Calculated properties

Calculations on Mg4Sn3 (Immm) with r2SCAN yield a position of the reflectivity dip of 630 nm and a reflectivity at the dip of 67 %.
Calculations on La2Ir3ZnSn4 (P-4m2) with r2SCAN yield a position of the reflectivity dip of 430 nm and a reflectivity at the dip of 37 %.
Calculations on Sc2CuAl3 (Pmm2) with r2SCAN yield a position of the reflectivity dip of 400 nm and a reflectivity at the dip of 41 %.
With r2SCAN, we obtain for CsCl-type ZrIr a position of the reflectivity dip of 550 nm and a reflectivity at the dip of 29 %.
With r2SCAN, we obtain for Ca3Ge2N2 (P21/m) a position of the reflectivity dip of 430 nm and a reflectivity at the dip of 29 %.
With r2SCAN, we obtain for Ta2Pd9Ag (P4/mmm) a position of the reflectivity dip of 420 nm and a reflectivity at the dip of 58 %.
With r2SCAN, we obtain for Ho2SbO2 (I4/mmm) a position of the reflectivity dip of 500 nm and a reflectivity at the dip of 8 %.
With r2SCAN, we obtain for Ba2RhPtGe (P4/nmm) a position of the reflectivity dip of 550 nm and a reflectivity at the dip of 33 %.
With r2SCAN, we obtain for Ba3LaAg4 (P4/mmm) a position of the reflectivity dip of 570 nm and a reflectivity at the dip of 32 %.
With r2SCAN, we obtain for Sr2Pd6AlSi (C2/m) a position of the reflectivity dip of 570 nm and a reflectivity at the dip of 49 %.
With r2SCAN, we obtain for MgRh2Cu (P4/mmm) a position of the reflectivity dip of 540 nm and a reflectivity at the dip of 55 %.
Calculations on PtSc6Se3S2 (C2/m) with r2SCAN yield a position of the reflectivity dip of 400 nm and a reflectivity at the dip of 16 %.